Computed values

When Sr2SnF8 [C2/m] is calculated with r²SCAN, the elastic constant C11 is 123 GPa, the elastic constant C12 is 16.0 GPa, the elastic constant C13 is 55.4 GPa, the elastic constant C22 is 115 GPa, the elastic constant C23 is 28.3 GPa and the elastic constant C33 is 109 GPa.
When KUTaS6 [P312] is calculated with r²SCAN+rVV10, the elastic constant C11 is 74.0 GPa, the elastic constant C12 is 44.6 GPa, the elastic constant C13 is 16.8 GPa, the elastic constant C33 is 15.2 GPa, the elastic constant C44 is 10.6 GPa and the elastic constant C15 is 7.5 GPa.